r2SCAN predicts that monoclinic B4EuO12Sc3 in C2/c (remark: elastically unstable) has an elastic constant (C46) of -25.7 GPa.
HSE06 predicts that orthorhombic B4H16LiSc in Ccc2 has a computed least direct gap of 6.18 eV and a computed band gap with spin-orbit coupling of 6.16 eV.
r²SCAN+rVV10 predicts that monoclinic CePa2Rb3Te6 in C2/m has a volume of 38.4 Å³/atom.
r2SCAN gives tetragonal CaLa6Y in P4/mmm a net magnetic moment of 0.00 μB/atom.
r2SCAN gives rhombohedral AgF6Os in R-3 a field gradient Vzz (Ag) of -1.21 ×10²¹ V/m², a field gradient's asymmetry (Ag) of 0.08, a field gradient Vzz (F) of 14.1 ×10²¹ V/m² and a field gradient's asymmetry (F) of 0.14.
r2SCAN predicts that tetragonal BBaCu2P in I4mm (on the lattice of BaIr2BP) has a resistivity times mean free path, ρλ (along c) of 38.36 10⁻¹⁶ Ω m².
r²SCAN+rVV10 predicts that Y3BiSe in Pnma has a plasma frequency of 1.81 eV, a rms Fermi velocity of 2.66 ×10⁵ m/s, a resistivity times mean free path of 42.1 ×10⁻¹⁶ Ω m², a lowest plasma frequency of 1.10 eV, a highest plasma frequency of 2.17 eV and a resistivity times mean free path along best axis of 30.9 ×10⁻¹⁶ Ω m².
r²SCAN+rVV10 predicts that the ML germanium selenide/zirconium carbide (100) interface (remark: the sheet didn't stay whole) has a unrelaxed work of separation of 0.871 J/m², a spacing of 2.946 Å, a work function of the contact of 3.971 eV and a change of vacuum level on adding the sheet of 0.471 eV.
r2SCAN gives monoclinic Ni2RhSi2 in C2/m a plasma frequency of 3.10 eV, a rms Fermi velocity of 3.29 ×10⁵ m/s, a resistivity times mean free path of 19.1 ×10⁻¹⁶ Ω m², a lowest plasma frequency of 2.05 eV, a highest plasma frequency of 3.93 eV and a resistivity times mean free path along best axis of 12.7 ×10⁻¹⁶ Ω m².
r²SCAN+rVV10 predicts that Bi3S4 in R-3m has a nearest neighbours (Bi–S) of 2.73 Å.
Measurements on Cu2OCl2 (Fddd) find a density of 4080 kg/m³, or 4.08 g/cm³. r2SCAN predicts that Cu2OCl2 in Fddd has an energy above hull of 5 meV/atom, a cohesive energy of 3.40 eV/atom and a density of 4.03 g/cm³.
r2SCAN gives YZn12 in I4/mmm a reflectance (450 nm) of 71 %, a reflectance (550 nm) of 67 %, a reflectance (633 nm) of 61 % and a reflectance (650 nm) of 60 %.